{"compound": "C10F8", "space_group": "P21/c", "system": "at 1.5 GPa", "method": "r²SCAN+D3(BJ)", "lowest optical phonon frequency at Γ (imaginary shown as negative) [cm⁻¹]": 43.87}
{"compound": "GeSiC", "space_group": "Imm2, no. 44", "system": "uniaxial strain ε = -1.5% along [100]", "method": "GGA-PBEsol", "lowest optical phonon frequency at Γ (imaginary shown as negative) [cm⁻¹]": 118.1}
{"compound": "GaSnSb", "space_group": "P-3m1", "system": "-1.5% uniaxial strain along [1-100]", "method": "GGA-PBEsol", "lowest optical phonon frequency at Γ (imaginary shown as negative) [cm⁻¹]": 28.79}
{"compound": "sphalerite (zinc monosulfide)", "system": "uniaxial strain ε = +3% along [110]", "lab value": "ZnS (cubic, F-43m): thermal conductivity 27 W/(m K) (single crystal, undoped)", "method": "GGA-PBEsol", "lowest optical phonon frequency at Γ (imaginary shown as negative) [cm⁻¹]": 270.0, "directionally averaged lattice thermal conductivity κ_L at 300 K [W m-1 K-1]": 35.51}
{"compound": "Al2B3N5", "space_group": "R3m", "system": "-1.5% biaxial strain in the (0001) plane", "method": "r²SCAN", "lowest optical phonon frequency at Γ (imaginary shown as negative) [cm⁻¹]": 145.1, "directionally averaged lattice thermal conductivity κ_L at 300 K [W m-1 K-1]": 107.7, "phonon thermal conductivity κ_ph in the plane normal to c at 300 K [W m-1 K-1]": 135.3, "orientation-averaged phonon thermal conductivity at 300 K for isotopically pure material [W m-1 K-1]": 113.5}
{"compound": "Y2O2Te (yttrium oxytelluride)", "space_group": "I4/mmm, no. 139", "system": "under 2.5 GPa pressure", "method": "r²SCAN", "lowest optical phonon frequency at Γ (imaginary shown as negative) [cm⁻¹]": 77.03, "directionally averaged lattice thermal conductivity κ_L at 300 K [W m-1 K-1]": 6.972, "phonon thermal conductivity κ_ph in the plane normal to c at 300 K [W m-1 K-1]": 8.859, "orientation-averaged phonon thermal conductivity at 300 K for isotopically pure material [W m-1 K-1]": 7.037}
{"compound": "cubic perovskite BaOsO3", "method": "CHGNet 0.3.0 (machine-learned potential)", "lowest optical phonon frequency at Γ (imaginary shown as negative) [cm⁻¹]": 80.73}
{"compound": "Co2FeSi", "space_group": "Fm-3m, no. 225", "method": "PET-OMat-S (machine-learned potential)", "lowest optical phonon frequency at Γ (imaginary shown as negative) [cm⁻¹]": 211.0}
{"compound": "orthorhombic silver aluminium oxide", "system": "sheared by +1.2% between the [001] and [010] axes", "method": "r²SCAN", "lowest optical phonon frequency at Γ (imaginary shown as negative) [cm⁻¹]": 48.96, "average electronic part of the relative permittivity": 3.855, "static refractive index n(0) averaged over directions": 1.963}
{"compound": "Ca2RhPt3", "space_group": "R-3m, no. 166", "method": "HSE06", "lowest optical phonon frequency at Γ (imaginary shown as negative) [cm⁻¹]": 76.53}
{"compound": "InGa2AlSb4", "space_group": "Amm2, no. 38", "system": "-3% (100) biaxial strain", "method": "MACE-MPA-0 (machine-learned potential)", "lowest optical phonon frequency at Γ (imaginary shown as negative) [cm⁻¹]": 37.67}
{"compound": "SiTe2 (silicon ditelluride)", "space_group": "Ibam, no. 72", "system": "+1.5% (001) biaxial strain", "method": "LDA", "lowest optical phonon frequency at Γ (imaginary shown as negative) [cm⁻¹]": 42.65}
{"compound": "Mg3BeN2O", "space_group": "P4/mmm", "method": "GGA-PBEsol", "lowest optical phonon frequency at Γ (imaginary shown as negative) [cm⁻¹]": 179.1}
{"compound": "SbNTe", "space_group": "P21/c, no. 14", "system": "+3% (001) biaxial strain", "method": "rVV10", "remark": "doubtful: the result may have an error that comes from the set-up or the analysis", "lowest optical phonon frequency at Γ (imaginary shown as negative) [cm⁻¹]": -28.50}
{"compound": "CsRbTe2", "space_group": "Pmc21, no. 26", "system": "-2% (001) biaxial strain", "method": "PET-OMat-S+D3(BJ) (machine-learned potential)", "lowest optical phonon frequency at Γ (imaginary shown as negative) [cm⁻¹]": 30.46}
{"compound": "CuAu2AsS4", "space_group": "I-42m, no. 121", "method": "r²SCAN", "lowest optical phonon frequency at Γ (imaginary shown as negative) [cm⁻¹]": -59.76}